Simulation summary

With Boltzmann equation in r2SCAN, we obtain for Rb2SnAs2 (Ibam) an off-diagonal share of the lattice thermal conductivity at room temperature from r2SCAN Boltzmann transport of 12.97 %, a κ_L,max/κ_L,min at room temperature (r2SCAN, BTE) of 2.55, a minimum over directions of the lattice thermal conductivity κ_l at room temperature from r2SCAN Boltzmann transport of 0.49 W/m·K, a mean phonon Γ/ω at room temperature (r2SCAN BTE) of 4.06 % and a directionally averaged lattice contribution to the thermal conductivity at room temperature (DFT, r2SCAN) of 0.775 W/m·K. Calculations on AgInC4P2N2 (Cmm2) with DFT (PBEsol) yield a computed band-gap energy of 3.28 eV. Calculations on Al on Zr's site in Cs2Ac2ZrSe6 (C2/m) with r2SCAN+rVV10 with HSE06 band edges yield a number of unpaired electrons per defect of charge +3 of 0.00, a number of unpaired electrons per defect of charge +2 of 1, a number of unpaired electrons per defect of charge +1 of 0.00, a number of unpaired electrons per defect of charge 0 of 1 and a number of unpaired electrons per defect of charge -1 of 0.00. Calculations on Sn2Rh3Y (P6mm) with r2SCAN meta-GGA yield a principal component of the electric field gradient at the yttrium site of 15.2 ×10²¹ V/m², an EFG asymmetry parameter η at the Y site of 0.00, a principal component of the electric field gradient at the rhodium site of -5.13 ×10²¹ V/m², an EFG asymmetry parameter η at the Rh site of 0.05, a principal component of the electric field gradient at the tin site of -19.4 ×10²¹ V/m² and an EFG asymmetry parameter η at the Sn site of 0.00. Calculations on CrBa2F6 (Cmce) with HSE06 hybrid DFT yield a largest absolute integrated magnetization in any Cr atomic sphere of 3.07 μ_B. With r2SCAN+rVV10, we obtain for C10H12Nd2O14 (P-1) a mean Bader charge on neodymium atoms of 2.35 e, a mean Bader charge on hydrogen atoms of 0.26 e, a mean Bader charge on carbon atoms of 1.02 e and a mean Bader charge on oxygen atoms of -1.29 e. With HSE06 hybrid DFT, we obtain for Cu on Be's site in Cu2BeSnSe4 (I-4) a (0/-) thermodynamic transition level above the valence band edge of 0.41 eV and a (0/-) thermodynamic transition level below the conduction band edge of 0.79 eV. With DFT (PBEsol), we obtain for AlAuLa (P-62m) a volume per atom of 22.5 Å³ per atom. With r2SCAN + spin-orbit coupling, we obtain for hole transport in Be2BO3F (R-3c) a S (600 K, doping 1e+18 cm⁻³) of 766 uV/K, a S (600 K, doping 1e+19 cm⁻³) of 568 uV/K, a S (600 K, doping 1e+20 cm⁻³) of 371 uV/K and a S (600 K, doping 1e+21 cm⁻³) of 190 uV/K. Calculations on Ba4GaSn (P-1) with r2SCAN meta-GGA yield a D(E_F) of 0.34 per eV per atom. Calculations on InBiS2 (P21/m) with r2SCAN+rVV10 yield a formation enthalpy of -0.56 eV/atom. With r2SCAN shifted to the HSE06 gap, we obtain for KAuZrS3 (P21/m) a computed absorption onset relative to the band gap of 0.04 eV, a lowest photon energy with direct absorption coefficient α_dir ≥ 10 μm⁻¹ of 0.69 eV, a 589 nm absorption coefficient due to k-conserving transitions of 15 per μm and an ideal solar cell efficiency for a 0.5 μm thick absorber with direct absorption only of 14.6 %. With PBEsol+DMFT, we obtain for NiIr5 (P4/mmm) a largest paramagnetic-state d-shell local moment at long times of 0.131 μ_B, a maximum instantaneous local moment of a d shell of 1.065 μ_B and a quasiparticle mass renormalisation of 1.108. Calculations on BiAu3Mg2 (P4/mmm) with r2SCAN meta-GGA yield a R(450 nm) of 72 %, a R(550 nm) of 66 %, a R(633 nm) of 74 % and a R(650 nm) of 76 %. Calculations on SnNi9 (Cmmm) with r2SCAN meta-GGA yield a formation enthalpy of -0.02 eV/atom. With r2SCAN meta-GGA, we obtain for Rh3Nb12Ta (Pmmm) a density of states at the Fermi level with spin-orbit coupling of 0.86 per eV per atom and an E_coh with spin-orbit coupling of 6.46 eV/atom.